B2 Cu2 S1 Se3 in C2, No. 5, temperature: 300 K | r2SCAN | frequency below which heat is carried in 100 nm grains (50%): 61 cm-1 | frequency below which heat is carried in 100 nm grains (90%): 156 cm-1
chromium palladium phosphide (CrPdP) in P$\bar{6}$2m, No. 189, moments aligned in the same direction | r2SCAN | volume: 14.2 Å³ per atom